Task: estimate the r2SCAN+rVV10 result for cubic Cu2PdSn [F-43m].
Answer: volume of the unit cell 233.8 Å³, number of formula units Z 4 and volume per atom 14.61 Å³

Task: estimate the PBE result for trigonal MnTiSb2 [P-3m1].
Answer: conventional cell volume (4 atoms) 84.99 Å³

Q: What does PBEsol give for zircon-type LuVO4?
A: The unit cell volume is 304.7 Å³, the number of formula units Z is 4 and the volume per atom is 12.70 Å³.

Task: estimate the MACE-MPA-0 (machine-learned potential) result for tetragonal LaAgGa2Al [I-4m2].
Answer: cell volume V (10 atoms) 208.0 Å³